Simulation summary

DFT (r2SCAN) predicts that Pd2Pt6Sn (P42/mnm) has a volume of the unit cell of 280.3 Å³ and a number of formula units Z of 2. DFT (LDA) predicts that Li2MgCl2Br2 (Cmmm) has a volume of the unit cell of 275.3 Å³ and a number of atoms in the cell of 14. DFT (r2SCAN) gives CsHgTaTe4 (I-4) a volume of the unit cell (14 atoms) of 563.5 Å³. r2SCAN+U predicts that BiCuO3 (R3c) has a volume of the unit cell (hexagonal axes) of 353.1 Å³ and a number of atoms in the cell of 30. MACE-MPA-0 (machine-learned potential) predicts that BaSrTiSnO6 (Pmm2) has a volume of the unit cell of 135.8 Å³ and a number of atoms in the cell of 10. DFT (r2SCAN) gives Ca2PdH4 (I4/mmm) a volume of the unit cell of 173.6 Å³ and a number of formula units Z of 2. DFT (r2SCAN) gives Hf2NbTe (P4/mmm) a volume of the unit cell of 83.24 Å³ and a number of formula units Z of 1. r2SCAN+rVV10 predicts that KO3 (I4/mcm) has a volume of the unit cell (Z = 8) of 506.9 Å³ and a volume per atom of 15.84 Å³.